{"compound": "Bi14O16(SeO4)5", "space_group": "#5", "method": "r²SCAN", "elastic constant (C46) [GPa]": -0.7}
{"compound": "Y2Fe2Si2C", "space_group": "C2/m", "method": "r²SCAN", "elastic constant (C46) [GPa]": 6.7}
{"compound": "Zr3VF15", "space_group": "#167", "method": "r2SCAN+U", "elastic constant (C11) [GPa]": 169, "elastic constant (C12) [GPa]": 57.1, "elastic constant (C13) [GPa]": 81.3, "elastic constant (C33) [GPa]": 204, "elastic constant (C44) [GPa]": 95.5, "elastic constant (C14) [GPa]": 39.8}
{"compound": "Zr2Ga", "space_group": "#189", "method": "r²SCAN", "elastic constant (C11) [GPa]": 189, "elastic constant (C12) [GPa]": 69.5, "elastic constant (C13) [GPa]": 82.1, "elastic constant (C33) [GPa]": 156, "elastic constant (C44) [GPa]": 65.1}
{"compound": "C10H14MnN4O8", "space_group": "#2", "method": "r2SCAN+rVV10", "elastic constant (C44) [GPa]": 14.6, "elastic constant (C55) [GPa]": 10.4, "elastic constant (C66) [GPa]": 12.1, "elastic constant (C14) [GPa]": 4.3, "elastic constant (C15) [GPa]": -6.1, "elastic constant (C16) [GPa]": -5.8}
{"compound": "Fe4B3", "space_group": "#15", "method": "r²SCAN", "elastic constant (C44) [GPa]": 140, "elastic constant (C55) [GPa]": 122, "elastic constant (C66) [GPa]": 165, "elastic constant (C15) [GPa]": 32.3, "elastic constant (C25) [GPa]": -1.3, "elastic constant (C35) [GPa]": 17.0}
{"compound": "K2TeClF5", "space_group": "#14", "method": "r²SCAN", "elastic constant (C44) [GPa]": 9.1, "elastic constant (C55) [GPa]": 5.9, "elastic constant (C66) [GPa]": 16.6, "elastic constant (C15) [GPa]": -1.5, "elastic constant (C25) [GPa]": -0.3, "elastic constant (C35) [GPa]": -1.2}
{"compound": "Ba3Mg4In4", "space_group": "Immm", "method": "r²SCAN", "elastic constant (C11) [GPa]": 61.8, "elastic constant (C12) [GPa]": 23.8, "elastic constant (C13) [GPa]": 18.7, "elastic constant (C22) [GPa]": 47.1, "elastic constant (C23) [GPa]": 15.8, "elastic constant (C33) [GPa]": 58.4}
{"compound": "C12H22N6O10", "space_group": "#2", "method": "r2SCAN+rVV10", "elastic constant (C45) [GPa]": 0.0, "elastic constant (C46) [GPa]": 1.4, "elastic constant (C56) [GPa]": 3.0}
{"compound": "YScMgCo", "space_group": "#99", "method": "r²SCAN", "elastic constant (C11) [GPa]": 124, "elastic constant (C12) [GPa]": 22.2, "elastic constant (C13) [GPa]": 41.2, "elastic constant (C33) [GPa]": 73.5, "elastic constant (C44) [GPa]": 49.9, "elastic constant (C66) [GPa]": 29.3}
{"compound": "ScCuIn2", "space_group": "Cmcm", "method": "r²SCAN", "elastic constant (C11) [GPa]": 141, "elastic constant (C12) [GPa]": 43.3, "elastic constant (C13) [GPa]": 81.9, "elastic constant (C22) [GPa]": 141, "elastic constant (C23) [GPa]": 52.6, "elastic constant (C33) [GPa]": 130}
{"compound": "Sn6TeSe3S2", "space_group": "#12", "method": "r2SCAN+rVV10", "elastic constant (C11) [GPa]": 83.1, "elastic constant (C12) [GPa]": 18.9, "elastic constant (C13) [GPa]": 20.8, "elastic constant (C22) [GPa]": 75.3, "elastic constant (C23) [GPa]": 40.8, "elastic constant (C33) [GPa]": 54.5}
{"compound": "Ag2PdF4", "space_group": "#139", "method": "r²SCAN", "elastic constant (C11) [GPa]": 62.9, "elastic constant (C12) [GPa]": 42.1, "elastic constant (C13) [GPa]": 40.3, "elastic constant (C33) [GPa]": 63.6, "elastic constant (C44) [GPa]": 3.0, "elastic constant (C66) [GPa]": 14.2}
{"compound": "Ba2In2O5", "space_group": "C2/m", "method": "r²SCAN", "elastic constant (C44) [GPa]": 52.6, "elastic constant (C55) [GPa]": 30.5, "elastic constant (C66) [GPa]": 52.3, "elastic constant (C15) [GPa]": -15.8, "elastic constant (C25) [GPa]": -2.2, "elastic constant (C35) [GPa]": -12.5}
{"compound": "YPd7Si2", "space_group": "I4/mmm", "method": "r²SCAN", "elastic constant (C11) [GPa]": 224, "elastic constant (C12) [GPa]": 152, "elastic constant (C13) [GPa]": 106, "elastic constant (C33) [GPa]": 248, "elastic constant (C44) [GPa]": 37.4, "elastic constant (C66) [GPa]": 93.4}
{"compound": "Y2FeAlO6", "space_group": "#14", "method": "r2SCAN+U", "elastic constant (C46) [GPa]": -3.3}
{"compound": "Fe3Rh4In", "space_group": "P4/mmm", "method": "r²SCAN", "elastic constant (C11) [GPa]": 316, "elastic constant (C12) [GPa]": 108, "elastic constant (C13) [GPa]": 174, "elastic constant (C33) [GPa]": 245, "elastic constant (C44) [GPa]": 103, "elastic constant (C66) [GPa]": 43.1}
{"compound": "RhVO4", "space_group": "#63", "method": "r²SCAN", "elastic constant (C44) [GPa]": 77.7, "elastic constant (C55) [GPa]": 57.6, "elastic constant (C66) [GPa]": 45.9}
{"compound": "LaMgZn", "space_group": "#51", "method": "r²SCAN", "elastic constant (C44) [GPa]": 12.3, "elastic constant (C55) [GPa]": 14.9, "elastic constant (C66) [GPa]": 23.2}
{"compound": "CuPS3", "space_group": "#136", "method": "r²SCAN", "elastic constant (C11) [GPa]": 38.3, "elastic constant (C12) [GPa]": 16.6, "elastic constant (C13) [GPa]": 30.3, "elastic constant (C33) [GPa]": 91.8, "elastic constant (C44) [GPa]": 16.0, "elastic constant (C66) [GPa]": 19.6}
{"compound": "Ca2Pd2Ag3", "space_group": "C2/m", "method": "r²SCAN", "elastic constant (C44) [GPa]": 34.3, "elastic constant (C55) [GPa]": 25.2, "elastic constant (C66) [GPa]": 29.8, "elastic constant (C15) [GPa]": 0.0, "elastic constant (C25) [GPa]": 16.5, "elastic constant (C35) [GPa]": -1.6}
{"compound": "VMoAl", "space_group": "#156", "method": "r²SCAN", "elastic constant (C11) [GPa]": 341, "elastic constant (C12) [GPa]": 147, "elastic constant (C13) [GPa]": 101, "elastic constant (C33) [GPa]": 352, "elastic constant (C44) [GPa]": 80.3, "elastic constant (C14) [GPa]": -33.2}
{"compound": "Y2Mn2B2C", "space_group": "#12", "method": "r²SCAN", "elastic constant (C44) [GPa]": 60.7, "elastic constant (C55) [GPa]": 79.9, "elastic constant (C66) [GPa]": 74.5, "elastic constant (C15) [GPa]": -5.9, "elastic constant (C25) [GPa]": 13.9, "elastic constant (C35) [GPa]": -23.5}
{"compound": "TaRhP", "space_group": "#62", "method": "r²SCAN", "elastic constant (C44) [GPa]": 92.5, "elastic constant (C55) [GPa]": 78.8, "elastic constant (C66) [GPa]": 122}